compound	symmetry	system	method	remark	result
C$_{15}$H$_{18}$FeLiN	P$\bar{1}$	-	r²SCAN+rVV10	-	calculated smallest valence-to-conduction band separation at the same k-point 3.05 eV
SiGe (Ge content 84.375%)/silicon grown on Si(110)	-	-	HSE06+SOC	-	conduction band discontinuity ΔE$_{c}$ (positive if higher in the second layer) -0.140 eV; valence band discontinuity ΔE$_{v}$ (positive if higher in the first layer) 0.900 eV; calculated bandgap of the first layer 0.362 eV; calculated bandgap of the second layer 1.123 eV
Y$_{2}$Cu$_{4}$P$_{5}$	I4/mmm	-	r2SCAN meta-GGA	-	enthalpy of formation -0.74 eV per atom
wurtzite BP	P63mc	-	a search for surface states (r²SCAN)	-	calculated intrusion of empty surface bands into the bulk gap 0.72 eV; calculated extension of filled surface states into the gap from the valence band edge 0.00 eV; calculated portion of the bandgap spanned by surface states 0.72 eV
NdSmCl3	C2/m	-	r²SCAN+rVV10 shifted to the HSE06 gap	-	zero-frequency electronic refractive index 2.80; electronic part of the relative permittivity (ε$_{el}$) 7.82; RI at 589 nm 2.02; Δn(λ → ∞) 0.243; birefringence value (Δn) at λ = 589 nm 1.218; optical absorption edge at 1 μm⁻¹ (direct transitions only) 1.15 eV
Sr$_{2}$RhAs$_{2}$	C2/m	-	r²SCAN+rVV10	-	EFG tensor eigenvalue V$_{zz}$ for Rh 3.12 ×10²¹ V/m²; asymmetry parameter η of the Rh EFG tensor 0.93
Cu$_{2}$ZnGeSe$_{2}$S$_{2}$	Pmn2$_{1}$	T = 300 K	r2SCAN meta-GGA	-	upper cut-off frequency enclosing 50% of the integrated spectral thermal conductivity κ(ω) for 100 nm grains 47 cm^-1; upper cut-off frequency enclosing 90% of the integrated spectral thermal conductivity κ(ω) for 100 nm grains 94 cm^-1
WO$_{3}$ (tungsten trioxide)	P$\bar{4}$2$_{1}$m	(100) biaxial strain, ε = -1.5%	r2SCAN meta-GGA	-	lowest zone-centre optic mode frequency (negative when imaginary) 59.70 cm^-1
LaBiIn$_{2}$O$_{6}$	Imm2	-	SevenNet-0+D3(BJ) (machine-learned potential)	-	lowest zone-centre optic mode frequency (negative when imaginary) -79.54 cm^-1
antifluorite diberyllium boride	-	-	optB88-vdW	-	C33 262 GPa; C44 138 GPa; C66 138 GPa
(100) PrNi$_{4}$Cd surface	F$\bar{4}$3m	a half layer of Pr termination above 2 Ni	r2SCAN meta-GGA	-	WF 2.91 eV
SrCaNiSi	R3m	-	r²SCAN+rVV10	-	unscreened Drude plasma frequency ħω_p 3.47 eV; smallest eigenvalue of the unscreened plasma frequency tensor 1.52 eV; energy of the lowest plasmon mode 11.14 eV; LSPR quality factor −ε′/ε″ (λ = 633 nm) 0.68; fraction of incident sunlight absorbed by an opaque specimen 40 %; fraction of daylight transmitted by a 10-nm-thick film 51 %
zinc(0001) in contact with potassium chloride (001)	-	-	r²SCAN+rVV10	this method failed a lab check: a work of adhesion's change between two substrates	work of separation 0.32 J/m²; effective work of adhesion min(W$_{sep}$, 2γ_metal) 0.32 J/m²; wetting angle θ 117 degrees
TiTaCrMn	F$\bar{4}$3m	-	r2SCAN meta-GGA	-	bulk modulus B$_{0}$ 175 GPa
CaV$_{2}$O$_{6}$ (calcium metavanadate)	C2/m	vanadium-on-calcium antisite, defect formation energy minimized over growth conditions	r²SCAN with HSE06 band edges	-	defect formation energy ΔH$_{D}$,q (q = +3, E$_{F}$ = E$_{V}$) -5.83 eV; defect formation energy ΔH$_{D}$,q (q = +2, E$_{F}$ = E$_{V}$) -4.53 eV; defect formation energy ΔH$_{D}$,q (q = +1, E$_{F}$ = E$_{V}$) -2.42 eV; defect formation energy ΔH$_{D}$,q (q = 0, E$_{F}$ = E$_{V}$) 0.74 eV; defect formation energy ΔH$_{D}$,q (q = -1, E$_{F}$ = E$_{V}$) 4.48 eV
Sr$_{3}$V$_{2}$Se$_{7}$	I4/mmm	-	PET-OMat-S (machine-learned potential)	-	volume per atom 25.8 Å³/atom